Calculated properties

r2SCAN meta-GGA predicts that Hf8Pd3Cu (space group P4/mmm) (remark: metallic, and in good metals electrons carry most of the heat) has a bulk modulus divided by modulus of rigidity of 2.53, a longitudinal elastic wave velocity (v$_l$) of 4.02 km s⁻¹, a sound velocity v$_T$ (shear mode) of 2.04 km s⁻¹, a Debye-averaged speed of sound of 2.29 km s⁻¹, a Debye temperature T$_D$ of 255 K and a minimum lattice thermal conductivity κ$_{min}$ of 0.63 W/m·K. r2SCAN meta-GGA predicts that the (0 0 1) Cs1 I4 surface (space group P2$_1$/c) (10.2 Å thick layer) has a mean nearest-neighbour (NN) spacing of 3.090 Å, a film thickness (nucleus to nucleus) of 9.050 Å and a shortest interatomic distance of 2.812 Å. HSE06 hybrid DFT gives the neutral Ga vacancy (site 1 of 3) in Ba2 Ga4 Mg1 Zn3 (space group P$\bar{4}$m2) (supercell of 30 atoms) a density of states N(E) averaged over approximately E$_F$ ± 0.4 eV of 0.431 states/eV per atom. HSE06 hybrid DFT predicts that Rh1 S1 Sn1 (space group P2$_1$/c) has a theoretical bandgap energy of 0.55 eV. r2SCAN meta-GGA gives the (11-22) surface of Th5Pb4 (space group P63/mcm) a ΔE$_{ads}$ of undissociated NH$_3$ at the r²SCAN level of -1.06 eV. HSE06 hybrid DFT predicts that Li3BaSb2 (space group C2/m) has a theoretical bandgap energy of 0.44 eV. DFT (PBEsol) predicts that Be2 Nb2 O7 (space group P$\bar{1}$) has a calculated density of 4.58 g/cm3 and an E$_{compound}$ − E$_{competing}$ phases of 36 meV atom⁻¹. RPBE predicts that Al1 Cu1 Te2 (space group I$\bar{4}$2d) has a formation energy per atom of -0.35 eV/atom. r2SCAN meta-GGA gives Au4 Ca1 Mg2 Sr1 (space group R$\bar{3}$m) (remark: metallic, and in good metals electrons carry most of the heat) a bulk modulus divided by modulus of rigidity of 2.20, a longitudinal elastic wave velocity (v$_l$) of 3.10 km s⁻¹, a sound velocity v$_T$ (shear mode) of 1.65 km s⁻¹, a Debye-averaged speed of sound of 1.85 km s⁻¹, a Debye temperature T$_D$ of 192 K and a minimum lattice thermal conductivity κ$_{min}$ of 0.43 W/m·K. r²SCANh gives tetragonal PbTiO3 (space group P4mm) a unit-cell parameter a of 3.831 Å and a unit-cell edge length c of 4.491 Å. In experiments on it, a = 3.896, c = 4.136 Å (tetragonal perovskite type). HSE06 hybrid DFT gives Al1 Ir2 Zn1 (space group P4/mmm) a density of states N(E) averaged over approximately E$_F$ ± 0.2 eV of 0.184 states/eV per atom, an avg. Fermi velocity v$_F$ of 11.37 10⁵ m/s, a Voigt–Reuss–Hill shear modulus of 127.7 GPa, a Young's modulus (Voigt–Reuss–Hill average) of 325.3 GPa, a stiffness matrix element C11 of 400.5 GPa and a stiffness matrix element C12 of 161.5 GPa. r²SCAN+rVV10 with HSE06 band edges predicts that the NaI(110)/GaP(110) heterojunction has a valence band offset ΔE$_v$ (positive if lower in the substrate) of -0.83 eV and a conduction band offset ΔE$_c$ (positive if lower in the substrate) of 1.43 eV. HSE06 hybrid DFT predicts that a neutral Mg-on-Sc antisite defect (site 1 of 2) in Mg3 O1 Sc6 (space group R$\bar{3}$m) (supercell of 40 atoms) has a density of states N(E) averaged over approximately E$_F$ ± 0.4 eV of 0.895 states/eV per atom. r²SCAN+U gives Cl4 F2 K2 Pu1 (space group P$\bar{1}$) an EFG V$_{zz}$ (K) of 1.05 ×10²¹ V/m², a η of the EFG at K of 0.88, a K quadrupolar coupling magnitude of 1.53 MHz, a max. NQR freq. (K) of 0.856 MHz, an EFG V$_{zz}$ (F) of 4.92 ×10²¹ V/m² and a η of the EFG at F of 0.31. WC predicts that Te substituting for Se in Zn5SSe4 (space group I-4) (1 in 16) (remark: doubtful: it includes the strain energy of another functional's geometry) has a substitution energy E$_{sub}$ of 0.81 eV. r²SCAN+rVV10 gives C$_{24}$H$_{32}$Cl$_4$N$_8$O$_2$Pt (space group P$\bar{1}$) a density of states effective mass for electrons of 17 m_e, an effective conduction band density of states (300 K) of 1.7e+21 cm⁻³, an energy difference between the first and second conduction bands of 0.76 eV, a DOS effective mass m*$_{DOS}$ (holes) of 16 m_e, a N$_v$ at 300 K of 1.6e+21 cm⁻³ and an energy offset between the first and second valence bands of 0.12 eV. r²SCAN with HSE06 band edges gives Ni3Sn4 on AlSb(110) (remark: this method failed its lab check) a φ$_{Bn}$ of 0.97 eV and a φ$_{Bp}$ of 0.60 eV. r2SCAN meta-GGA gives Hf1 Ho2 S5 (space group Pnma) (at 300 kelvin) a κ$_{lat}$ of 3.1 W/m·K, a phonon thermal conductivity of the isotopically pure crystal of 3.1 W/m·K, a phonon thermal conductivity κ$_{ph}$ in grains of size 100 nm of 2.0 W/m·K, a thermal diffusivity of the lattice of 1.6 mm²/s, a C$_V$ of 1.90 MJ/(m³ K) and a heat-capacity-weighted phonon–phonon linewidth in per cent of frequency of 1.9. r²SCAN with spin–orbit coupling predicts that holes in Sr(N3)2 (space group Fddd) (remark: The holes are so heavy that they may hop rather than move in bands, which the calculation assumes) has a thermopower S with 1e+18 carriers/cm³ at 300 K of 788 μV/K, a thermopower S with 1e+19 carriers/cm³ at 300 K of 590 μV/K, a thermopower S with 1e+20 carriers/cm³ at 300 K of 391 μV/K and a thermopower S with 1e+21 carriers/cm³ at 300 K of 192 μV/K. r²SCAN+rVV10 shifted to the HSE06 gap predicts that Ge1 I2 Nd1 Sm1 (space group P3m1) (remark: 4f levels left out) has a theoretical absorption edge offset above E$_g$ of 0.32 eV, an E$_{onset}$ (direct absorption, α = 10/μm) of 0.77 eV, a direct absorption coefficient at 589 nm of 32 per μm and a maximum theoretical PV efficiency for a 0.5-micrometer-thick absorber (direct absorption only) of 8.6 %. r2SCAN meta-GGA gives Ti2NiRu (space group P4/mmm) a slope of ln(magnetic moment) vs. ln(volume) of 2.27 and a hydrostatic bulk modulus of 193 GPa. PET-OMat-S (machine-learned potential) gives Co1 Fe2 Pd1 (space group Cmmm) a Voigt–Reuss–Hill shear modulus of 59.54 GPa, a Young's modulus (Voigt–Reuss–Hill average) of 158.2 GPa, a ν$_{VRH}$ of 0.329, a polycrystalline longitudinal sound velocity of 5.070 km s⁻¹, a transverse sound velocity v$_t$ of the polycrystalline aggregate of 2.560 km s⁻¹ and a Debye temperature (elastic) of 366.6 K. HISS predicts that Al1 C2 Hf1 (space group P4/mmm) (uniaxially strained by +1.2% along [001]) has a theoretical bandgap energy of 0.00 eV. r2SCAN meta-GGA predicts that Er1 Ga1 Ni1 (space group Pnma) has a plasma energy of 3.62 eV, a v$_F$,rms of 3.99 ×10⁵ m/s, a figure of merit ρ$_{0λ}$ of 15.8 ×10⁻¹⁶ Ω m², an ω$_p$,min of 2.90 eV, a maximum plasma energy ħω_p of 4.18 eV and a product of resistivity and electron mean free path along the most favourable axis of 12.3 ×10⁻¹⁶ Ω m².